First-principles data

VOBr (Pmmn), T/K = 600 | r²SCAN+U+rVV10 | 50% quantile of the κL-weighted phonon frequency distribution: 90 cm^-1 | 90% quantile of the κL-weighted phonon frequency distribution: 422 cm^-1